## Ba3Al4O9 in P-1
DFT (r2SCAN) results
G-modulus: 32.5 GPa
E-modulus: 86.4 GPa
ν: 0.33
density: 4.34 g/cm^3
K: 83.1 GPa
universal anisotropy index (5G_V/G_R + K_V/K_R − 6): 0.59

## Sr5In3 in I4/mcm
DFT (r2SCAN) results
G-modulus: 10 GPa
E-modulus: 26 GPa

## TbB3O6 in Pca21
DFT (r2SCAN) results
G-modulus: 108 GPa
E-modulus: 262 GPa

## Ir7Zr3Si4 in C2/m
DFT (r2SCAN) results
G-modulus: 120 GPa
E-modulus: 310 GPa
ν: 0.29
density: 13.4 g/cm^3
K: 249 GPa
universal anisotropy index (5G_V/G_R + K_V/K_R − 6): 0.17